MnCu4Ga in #65 was studied in r²SCAN, where its CIE L* equals 78, its CIELAB a* equals 5, its CIELAB b* equals 6 and its C* equals 8.

Sc2Zr2Ir3 in #166 was studied in r²SCAN, where its CIE L* equals 76, its CIELAB a* equals -1, its CIELAB b* equals 9 and its C* equals 10.

Sc3Pd2Au2 in #12 was studied in r²SCAN, where its CIE L* equals 71, its CIELAB a* equals 5, its CIELAB b* equals 1 and its C* equals 5.

Within r²SCAN, Cu2AuAlS4 in I-42m is found to have a CIE L* of 28, a CIELAB a* of 23, a CIELAB b* of -14 and a C* of 27.

TiTa3W4 in #71 was studied in r²SCAN, where its CIE L* equals 78, its CIELAB a* equals 1, its CIELAB b* equals 2 and its C* equals 2.

Within r²SCAN, Sm2Al3Ge4 in Cmce is found to have a CIE L* of 83, a CIELAB a* of -1, a CIELAB b* of 1 and a C* of 1.

Ta5Cu in #65 was studied in r²SCAN, where its CIE L* equals 80, its CIELAB a* equals 2, its CIELAB b* equals 5 and its C* equals 6.

Ca2SnSbO6 in #11 was studied in r²SCAN, where its CIE L* equals 45, its CIELAB a* equals 14, its CIELAB b* equals 22 and its C* equals 26.

Mg2Ni in Fddd was studied in r²SCAN, where its CIE L* equals 80, its CIELAB a* equals 1, its CIELAB b* equals -8 and its C* equals 8.

Within r²SCAN, CaCu2In5 in #71 is found to have a CIE L* of 89, a CIELAB a* of 0.00, a CIELAB b* of 3 and a C* of 3.

CaCu10Ag in Pmmm was studied in r²SCAN, where its CIE L* equals 84, its CIELAB a* equals 0.00, its CIELAB b* equals 6 and its C* equals 6.

Within r²SCAN, Y2Rh4AlGe3 in #115 is found to have a CIE L* of 76, a CIELAB a* of 1, a CIELAB b* of 1 and a C* of 1.

Nb3GeC2 in #194 was studied in r²SCAN, where its CIE L* equals 81, its CIELAB a* equals -3, its CIELAB b* equals 7 and its C* equals 8.

Within r²SCAN, Zr3RhZn2 in #123 is found to have a CIE L* of 81, a CIELAB a* of 0.00, a CIELAB b* of 12 and a C* of 12.

TbNi2B2 in #15 was studied in r²SCAN, where its CIE L* equals 76, its CIELAB a* equals -3, its CIELAB b* equals 6 and its C* equals 6.

Within r²SCAN, Ca2Ir4GeP3 in #115 is found to have a CIE L* of 75, a CIELAB a* of 0.00, a CIELAB b* of 9 and a C* of 9.